La2ScHfPt2 in Ibam by r2SCAN → C44 12.0 GPa, C55 35.0 GPa, C66 12.2 GPa
Ag5Se in Cmmm by r2SCAN → C44 20.5 GPa, C55 35.1 GPa, C66 19.0 GPa
P4O7S in P-1 by r2SCAN+rVV10 → C24 5.1 GPa, C25 0.2 GPa, C26 2.2 GPa, C34 2.3 GPa, C35 -1.2 GPa, C36 1.0 GPa
sillenite Bi12CoO20 by r2SCAN+U → C11 126 GPa, C12 29.3 GPa, C44 23.3 GPa
CrRh6In5 in Cmmm by r2SCAN → C11 287 GPa, C12 91.9 GPa, C13 140 GPa, C22 283 GPa, C23 141 GPa, C33 231 GPa
ZrTiMo in Imma by r2SCAN → C44 44.9 GPa, C55 16.8 GPa, C66 34.9 GPa
Ni3CuO in Pm-3m by r2SCAN → C11 304 GPa, C12 112 GPa, C44 44.9 GPa
KNa2Ni2O4 in P2_1/c by r2SCAN+U → C44 15.0 GPa, C55 15.4 GPa, C66 34.1 GPa, C15 3.5 GPa, C25 -3.9 GPa, C35 0.1 GPa
CaInAlF6 in P312 by r2SCAN → C11 71.6 GPa, C12 56.4 GPa, C13 22.5 GPa, C33 30.1 GPa, C44 9.2 GPa, C15 3.2 GPa
Y2CoRhZn in Imm2 by r2SCAN → C11 138 GPa, C12 72.2 GPa, C13 82.9 GPa, C22 152 GPa, C23 51.8 GPa, C33 151 GPa
K4SnSe4 in Pnma by r2SCAN+rVV10 → C44 10.6 GPa, C55 12.8 GPa, C66 10.6 GPa
C10H10CaO8S2 in P-1 by r2SCAN+rVV10 → C44 12.0 GPa, C55 2.6 GPa, C66 5.4 GPa, C14 0.2 GPa, C15 -0.5 GPa, C16 -0.4 GPa
BaBiO2I in Cmcm by r2SCAN → C44 20.8 GPa, C55 16.7 GPa, C66 13.4 GPa
CaTi2IrO8 in Cmmm by r2SCAN → C44 2.1 GPa, C55 126 GPa, C66 17.4 GPa
C8H12N2O4S2Zn in P21 by r2SCAN+rVV10 → C46 1.3 GPa
PdCr2Te6 in P-31m by r2SCAN+rVV10 → C11 72.5 GPa, C12 37.1 GPa, C13 30.2 GPa, C33 37.1 GPa, C44 12.0 GPa, C15 6.9 GPa